Computed values

RbZnP (space group #194) was studied in PBEsol (remark: doubtful), where its relative permittivity ε_r (electronic contribution, averaged over directions) equals 8.305 and its zero-frequency electronic refractive index (directional average) equals 2.882.
Within r2SCAN + spin-orbit coupling, TiCr2Co9 (space group #160) is found to have a spin-only magnetisation of 0.44 T.
Sc2MgRh3 (space group #164) was studied in r²SCAN, where its density of states at the Fermi energy equals 0.26 per eV per atom.
Tb18Os35InSi36 (space group #5) was studied in r²SCAN, where its mean atomic volume equals 16.8 Å^3/atom.
MgAg2SiSe4 (space group #31) was studied in HSE06, where its electron band mass equals 0.18 m_0.
Within r²SCAN, RhIrPd (space group Pmmn) is found to have a Rh 4d contribution to N(E_F) in states per eV per Rh atom of 1.80, an Ir 5d contribution to N(E_F) in states per eV per Ir atom of 1.15 and a Pd 4d contribution to N(E_F) in states per eV per Pd atom of 1.09.
Tl3TeBr7 (space group Cm) was studied in r2SCAN+rVV10, where its hull distance equals 73 meV/atom, its crystal binding energy relative to isolated atoms equals 2.48 eV atom⁻¹, its ρ equals 5.42 g cm⁻³ and its SOC-corrected formation energy equals -0.613 eV atom⁻¹.
Within r2SCAN+rVV10, CsLiPuBr5 (space group #15) is found to have a hull distance of 61 meV/atom, a crystal binding energy relative to isolated atoms of 3.58 eV atom⁻¹, a ρ of 4.41 g cm⁻³ and a SOC-corrected formation energy of -1.875 eV atom⁻¹.
HfCoPt2 (space group P4/mmm) was studied in r²SCAN, where its formation energy equals -0.86 eV atom⁻¹.
2H-AuAlO2 (space group #194) (at T = 600 K) was studied in r²SCAN, where its third-order anharmonic force in classically sampled thermal configurations as a percent of the harmonic force equals 21, its percent of heat-carrying phonon scattering due to four-phonon processes equals 16 and its percent of lattice heat conduction due to interband phonon tunneling equals 2.
Within r²SCAN, Sr3V2H2O5 (space group #71) (at T = 600 K) is found to have a lattice thermal conductivity along the a axis of 3.5 W m-1 K-1, a b-axis lattice thermal conductivity of 5.0 W m-1 K-1 and a κ_L along c of 3.1 W m-1 K-1.
C7H8N2O2 (space group #2) was studied in r2SCAN+rVV10, where its hull distance equals 284 meV/atom, its crystal binding energy relative to isolated atoms equals 4.80 eV atom⁻¹ and its ρ equals 1.46 g cm⁻³.